Calculated properties

Y2Ni16Zn in R3m / DFT-r2SCAN / electronic density of states at the Fermi level N(E_F) 1.08 per eV per atom
SrTiSi3O9(10-12) surface in P-6c2, top layer O, then O and O and, on the other side, top layer O, then Si / DFT-r2SCAN / average surface energy 1.32 J/m² / tensile surface stress averaged over both faces and all in-plane directions 0.3 N/m
BaRh2Zn in R-3m / DFT-r2SCAN / single-crystal elastic constant C11 189 GPa / single-crystal elastic constant C12 84.3 GPa / single-crystal elastic constant C13 23.5 GPa / single-crystal elastic constant C33 115 GPa / single-crystal elastic constant C44 10.1 GPa / single-crystal elastic constant C14 -1.2 GPa
Sr4Pd5As5 in Cmcm / DFT-r2SCAN / formation enthalpy -1.0 eV per atom
BaAsS2 in P21/c / r²SCAN with spin–orbit coupling / largest principal value of the undoped σ/τ tensor at 900 K 0.0018 ×10¹⁸ per Ω m s / undoped conductivity-to-relaxation-time ratio in the second most conductive principal direction at 900 K 0.00086 ×10¹⁸ per Ω m s / undoped electrical conductivity normalised by relaxation time τ (third principal axis, 900 K) 0.00032 ×10¹⁸ per Ω m s
Y2InC in R-3m / DFT-r2SCAN / barycentre of the filled part of the C 2p band referenced to the Fermi energy -1.57 eV
ordered Ga0.75Al0.25P in P-43m, for T = 300 K / DFT-r2SCAN / frequency at which the normalised accumulated lattice thermal conductivity reaches 50% 62 cm-1 / frequency at which the normalised accumulated lattice thermal conductivity reaches 90% 116 cm-1
ordered CsBr0.2Cl0.8 in I4/m / r²SCAN+rVV10 / hole effective mass along the c axis 0.58 mₑ
Sc2Ni6B in Fm-3m, uniaxial [110] strain of +0.8% / DFT-r2SCAN / calculated energy gap 0.0 eV
GdNpO4 in P4/mmm / DFT-HSE06 / calculated energy gap 2.1 eV
BiScSe2 in R-3m / r²SCAN+rVV10 / polarised reflectance contrast ΔR at 633 nm 12 points / average interband ε_2 from 800 to 2500 nm 1.5 / volume-normalized absorption cross-section of a small spherical particle in water, averaged over λ = 700–1350 nm 11.6 μm² per μm³ / volume-normalized absorption cross-section of a small spherical particle in water, averaged over λ = 400–700 nm 14.2 μm² per μm³
BaZnBi2(105) surface in I4/mmm / DFT-r2SCAN / electron work function 3.5 eV
Ba2AgIn4Sn3 in P-4m2 / DFT-r2SCAN / Ba 5d projected DOS at the Fermi level (states/eV per Ba atom) 0.40 / Ag 4d projected DOS at the Fermi level (states/eV per Ag atom) 0.043 / In 5s projected DOS at the Fermi level (states/eV per In atom) 0.13 / In 5p projected DOS at the Fermi level (states/eV per In atom) 0.30 / Sn 5s projected DOS at the Fermi level (states/eV per Sn atom) 0.075 / Sn 5p projected DOS at the Fermi level (states/eV per Sn atom) 0.23
Rb3CeU2S6 in C2/m / r²SCAN+rVV10 / formation enthalpy -1.9 eV per atom
Sr4SnTe5 in I4/mmm, mobile electrons / r²SCAN with spin–orbit coupling (remark: The undoped crystal's own electrons and holes change the coefficient by 10 μV/K or more up to 10¹⁸ per cm³ at 900 K, and the second set's often at heavier doping and lower temperature too. Those values hang on the gap, and on giving electrons and holes the same relaxation time. r2SCAN usually makes a gap too narrow. HSE06 gives these bands a gap of 1.07 eV) / absolute Seebeck coefficient S(T = 300 K) at doping level N = 1e+18 cm⁻³ -396 μV K⁻¹ / absolute Seebeck coefficient S(T = 300 K) at doping level N = 1e+19 cm⁻³ -201 μV K⁻¹ / absolute Seebeck coefficient S(T = 300 K) at doping level N = 1e+20 cm⁻³ -68 μV K⁻¹ / absolute Seebeck coefficient S(T = 300 K) at doping level N = 1e+21 cm⁻³ -34 μV K⁻¹
GeH3Cl in Cmc21, P = 1 GPa / GLLB-SC (remark: doubtful) / reciprocal of the direction-averaged inverse hole effective mass 1.462 mₑ